Calculated properties

copper niobium sulfide (110) on a Si3Ge(112) [diamond structure (110)] substrate | r2SCAN+rVV10 | shortest nearest-neighbor distance across the interface: 2.29 Å
copper tantalum selenide (110) on an indium antimonide (110) substrate | r2SCAN+rVV10 | shortest nearest-neighbor distance across the interface: 2.46 Å
nickel(II) sulfide (02-21) on a SiGe(110) substrate | r2SCAN+rVV10 | shortest nearest-neighbor distance across the interface: 2.19 Å | interface dipole (ID): 0.323 eV
Hf3Ge2(110) on a calcium fluoride (111) substrate | r2SCAN+rVV10 | shortest nearest-neighbor distance across the interface: 2.14 Å | interface dipole (ID): 2.05 eV
niobium disilicide (0001) on a germanium(111) substrate | r2SCAN+rVV10 | shortest nearest-neighbor distance across the interface: 2.51 Å | interface dipole (ID): -0.930 eV
P-3m1 ZrTe2(0001) on P-3m1 La2O3(0001) | r2SCAN+rVV10 | shortest nearest-neighbor distance across the interface: 3.53 Å | interface dipole (ID): 0.03 eV
Fm-3m Cu(100) on I4/mmm BaO2(001) | r2SCAN+rVV10 | shortest nearest-neighbor distance across the interface: 1.94 Å | interface dipole (ID): 0.57 eV
Pt2Te3(0001) on an In4Sn3O12(001) substrate | r2SCAN+rVV10 | shortest nearest-neighbor distance across the interface: 2.79 Å | interface dipole (ID): -0.60 eV